1. cubic WCr (Pm3̄m, No. 221): DFT-PBEsol (remark: doubtful) cell volume (Z = 1) 26.87 Å³
2. Gd2CN2O2 (P-3m1): DFT-PBEsol cell volume 99.72 Å³, number of atoms in the cell 7, volume per atom 14.25 Å³
3. tetragonal Ir₃ZrY₂ (P4/mmm, No. 123): DFT-PBEsol cell volume (6 atoms) 112.4 Å³
4. tetragonal MgBa₂S₂I₂ (I4/mmm, No. 139): MACE-MPA-0 (machine-learned potential) cell volume 456.8 Å³, number of formula units Z 2
5. orthorhombic HfLaNO₂ (Pmma, No. 51): DFT-PBE cell volume (10 atoms) 142.8 Å³, volume per atom 14.28 Å³
6. monoclinic Ga₃In₃AsSb₅ (Cm, No. 8): PET-OMAD-S (machine-learned potential) cell volume (Z = 2) 729.0 Å³
7. rhombohedral Zn₃BeSTe₃ (R3m, No. 160): DFT-PBEsol cell volume (hexagonal axes) 580.7 Å³, number of atoms in the cell 24
8. CuAu-type PtNi: EAM (force field) cell volume (Z = 1) 25.22 Å³
9. AlBSF4 (F-43m): SevenNet-0 (machine-learned potential) cell volume (Z = 4) 348.8 Å³
10. trigonal CrTiSe₂ (P3̄m1, No. 164): MACE-MPA-0 (machine-learned potential) cell volume (Z = 1) 73.03 Å³, volume per atom 18.26 Å³
11. trigonal Ge₂Bi₂S₅ (P3̄m1, No. 164): DFT (LDA) cell volume 196.7 Å³, number of formula units Z 1
12. GaN (Cmc21): DFT-PBEsol cell volume 90.87 Å³, number of formula units Z 4